Simulation summary

| crystal | symmetry | system | functional | remark | result |
|---|---|---|---|---|---|
| RbMn(NO2)3 | R3 | - | r2SCAN+U | - | atomic volume 13.0 Å³ per atom |
| SrSn2Cl6·5H2O | C2/c | - | r2SCAN+rVV10 | - | m*_DOS (electrons) 3.9 m0; N_C (300 K) 1.9e+20 cm⁻³; spacing of the two lowest CBs 0.06 eV; effective hole mass 6.5 m0; hole DOS effective mass 8.1 m0; effective density of states in the valence band at 300 K 5.8e+20 cm⁻³ |
| orthorhombic Ge₃MoPd₃Ti₂ | Amm2 | - | PBEsol+DMFT | - | largest long-lived d-shell local moment in the paramagnetic state 0.298 μ_B; instantaneous d-shell moment (maximum over sites) 1.843 μ_B; quasiparticle mass renormalization 1.249 |
| monoclinic Cr₂CsNdO₈ | P2/c | - | DFT (r2SCAN) | - | atomic volume 16.8 Å³ per atom |
| Co3TeO6 | C2/c | - | r2SCAN+U | - | distance between the nearest tellurium and oxygen atoms 1.91 Å; distance between the nearest cobalt and oxygen atoms 1.93 Å |
| hexagonal Br₆OSr₄ | P6₃mc | - | r2SCAN+rVV10 | - | B/G 2.31; v_l 3.56 km/s; sound velocity v_T (shear mode) 1.87 km/s; Debye sound velocity v_D 2.09 km/s; Debye temperature θ_D 203 K; minimum lattice contribution to the thermal conductivity 0.43 W m-1 K-1 |
| monoclinic Cs₃O₇RbV₂ | C2/m | - | DFT (r2SCAN) | - | magnitude of the V quadrupole coupling constant 4.60 MHz; highest ν_NQR(V) 0.977 MHz |
| trigonal P₂Se₆Sn₃ | P3̄ | - | WC | - | atomic volume 26.4 Å³ per atom |
| monoclinic In₃Sc₂Se₆Tm | C2/m | - | r2SCAN+rVV10 | - | CBM effective mass 1.00 m0 |
| triclinic CuNd₂O₁₄S₂Te₂ | P1̄ | - | DFT (r2SCAN) | - | phonon cutoff frequency 1246 1/cm; highest LO phonon frequency at Γ 1246 1/cm; average phonon frequency 419 1/cm; Debye temperature θ_D from the average phonon frequency 804 K; width of the widest forbidden frequency range between phonon bands 211 1/cm; vibrational zero-point energy 77.9 meV per atom |
| monoclinic Ge₄MoV | C2/m | - | BEEF-vdW | - | atomic volume 15.2 Å³ per atom |
| CsCl-type HgMg | - | - | DFT (r2SCAN) | - | G-modulus 12.7 GPa; Young's modulus 35.4 GPa; ν 0.40; ρ 9.09 g/cc; inverse volume compressibility 56.3 GPa; universal elastic anisotropy index 5.4 |
| tetragonal As₃CsZn₄ | P4/mmm | - | DFT (r2SCAN) | - | C11 98.2 GPa; C12 13.4 GPa; C13 19.6 GPa; C33 54.0 GPa; C44 20.2 GPa; C66 18.4 GPa |
| rhombohedral O₆PbSn₂Sr | R3 | +1.6% uniaxial strain along [0001], other dimensions held | DFT (r2SCAN) | - | mean distance to the closest neighbouring atom 2.137 Å; minimum first-shell distance around Pb 2.345 Å; maximum distance from Pb to its first-shell neighbors 2.345 Å |
| F-43m ZnSe(100) on Fm-3m YN(100) | - | - | r2SCAN+rVV10 with HSE06 band edges | - | valence band lineup (ZnSe measured from YN) -0.13 eV; conduction band lineup (ZnSe measured from YN) 1.15 eV |
| rhombohedral Ag₃Bi₆Ni₂Pt | R3̄ | -0.5% biaxial strain in the (0001) plane | hybrid DFT (HSE06) | - | calculated bandgap 0.00 eV |
| Al2O3 | C2/m | Mo migration by the interstitial mechanism, θ-phase, charge +2, unpaired electrons: 2 | DFT (r2SCAN) | - | migration energy barrier along the [0 1 0] direction 0.83 eV; upper bound on the migration barrier in the (1 0 0) plane 1.82 eV; 3D migration energy E_m (upper bound) 2.06 eV |
| MnCo3As4 | P2/m | - | DFT (r2SCAN) | - | average Mn Bader charge 0.88 e; average Co Bader charge 0.23 e; average As Bader charge -0.39 e |
| orthorhombic HfRuSn | Pnma | - | DFT (r2SCAN) | - | distance between the nearest ruthenium and tin atoms 2.64 Å; distance between the nearest hafnium and ruthenium atoms 2.69 Å |
| P63/mmc BN(0001) on Pnma GdAlO3(110) | - | - | r2SCAN+rVV10 with HSE06 band edges | 4f levels left out | valence band lineup (BN measured from GdAlO₃) 0.00677 eV; conduction band lineup (BN measured from GdAlO₃) -1.31 eV |
| monoclinic C₅H₅NO₃S | P2₁/c | at 1.5 GPa | HSE03 | - | calculated minimum direct energy gap 4.051 eV |
| In6NSb2PAs2 | Cm | +1.2% biaxial strain in the (001) plane | MACE-MPA-0 (machine-learned potential) | - | atomic volume 28.6 Å³ per atom |
| monoclinic Ca₃Na₂O₁₀Si₃ | C2/c | - | hybrid DFT (HSE06) | - | calculated bandgap 6.23 eV |
| cubic ZrIr₃(111)/hexagonal MoS₂(0001) interface | - | - | r2SCAN+rVV10 | this method failed a lab check: work of separation | interfacial work of separation 1.90 J/m^2 |